Simulation summary

At the the study of a defect in HSE06 (on r2SCAN's structures) level, S on P's site in Pb2(PO4)Cl in P21/c shows a depth of the defect donor level from the conduction band edge (HSE06 hybrid functional) of 1.00 eV, a HSE06 defect acceptor level above the VBM of 3.36 eV and a HSE06 energy separation between the deepest defect level and the nearest band edge of 1.00 eV.
According to the study of a defect in HSE06 (with r2SCAN's lattice and size correction), Mn on Al's site in SrAl2S4 in Fddd has a depth of the defect donor level from the conduction band edge (HSE06 hybrid functional) of 4.17 eV, a HSE06 defect acceptor level above the VBM of 1.39 eV and a HSE06 energy separation between the deepest defect level and the nearest band edge of 1.39 eV.